Q: What does r²SCAN+U shifted to the HSE06 gap give for barium iron niobium oxide (BaFe2Nb2O9) in Fmm2?
A: The computed onset above band gap is 0.51 eV, the onset of direct absorption at 10 per μm is 3.83 eV, the direct absorption at 589 nm is 0.00 per μm and the efficiency of an ideal solar cell 0.5 μm thick by direct absorption is 3.0 %.

Q: What does r2SCAN give for TaPd3/InAs(001)?
A: The interface energy is 0.59 J/m².

Task: estimate the HSE06 result for calcium manganese fluoride (CaMnF6) in R-3 (uniaxial [0001] strain of -4.5%, laterally clamped).
Answer: mean distance to the nearest neighbour 1.854 Å, shortest distance from Ca to its first shell of neighbours 2.256 Å and longest distance from Ca to its first shell of neighbours 2.256 Å

Q: What does r2SCAN give for Sc2Ir2O7 in Fd-3m?
A: The elastic constant (C11) is 390 GPa, the elastic constant (C12) is 148 GPa and the elastic constant (C44) is 86.2 GPa.

Q: What does r2SCAN give for the (111) surface plane of silver bismuth oxide (Ag3BiO4) in P-43n (O termination above 3 Ag and, on the other side, Bi termination above 3 O)?
A: The mean surface energy is 0.45 J/m² and the mean tensile surface stress averaged over directions is 0.7 N/m.

Task: estimate the r2SCAN result for Y2Fe3Al intermetallic in R-3m.
Answer: redness a* less yellowness b* -2.4

Task: estimate the SCAN0 result for ordered Cs2KSb0.5P0.5 in P-6m2 (under uniaxial strain of +2% in the [0001] direction).
Answer: computed smallest direct gap 1.548 eV

Q: What does r2SCAN give for NbPd14Zn intermetallic in P4/mmm?
A: The plasma frequency is 3.80 eV, the rms Fermi velocity is 3.06 ×10⁵ m/s, the resistivity times mean free path is 13.0 ×10⁻¹⁶ Ω m², the lowest plasma frequency is 3.40 eV, the highest plasma frequency is 3.99 eV and the resistivity times mean free path along best axis is 12.4 ×10⁻¹⁶ Ω m².

Task: estimate the r²SCAN + spin-orbit coupling result for lithium platinum hydride (Li2PtH6) in Fm-3m.
Answer: r2SCAN gap with the coupling 3.28 eV

Task: estimate the PBEsol result for calcium molybdenum ruthenium oxide (Ca2MoRuO6) in C2/m.
Answer: volume 10.9 Å³/atom

Task: estimate the r2SCAN result for praseodymium tantalum oxide (PrTaO4) in P21/c.
Answer: electronic permittivity 4.67, refractive index 2.16, birefringence 0.046, reflectance below the gap 0.135 and electronic polarisability 10.6 Å³ per formula unit

Q: What does r²SCAN+rVV10 with HSE06 band edges give for Im-3m W(110) on Cmcm SnSe(010) (remark: this method failed a lab check: a barrier's change between two metals on one substrate)?
A: The electron barrier is 0.51 eV and the hole barrier is -0.02 eV.

Q: What does r2SCAN give for vanadium molybdenum silicide (VMo5Si2) in P-4m2?
A: The states at the Fermi level per eV per atom of its element (V 3d) is 0.78, the states at the Fermi level per eV per atom of its element (Mo 4d) is 0.52 and the states at the Fermi level per eV per atom of its element (Si 3p) is 0.12.

Task: estimate the r²SCAN+D3(BJ)-ATM result for SrAlSiO4F in C2/c (remark: doubtful).
Answer: hole mass (harmonic mean over directions) 2.027 m_e

Q: What does r2SCAN give for LaMgPd2Ga2 intermetallic in P-3m1?
A: The formation energy is -0.79 eV/atom.

Q: What does r²SCAN+rVV10 give for Ir2P(110) on a NaInSe2(10-14) substrate?
A: The shortest distance across is 2.50 Å and the interface dipole is 1.26 eV.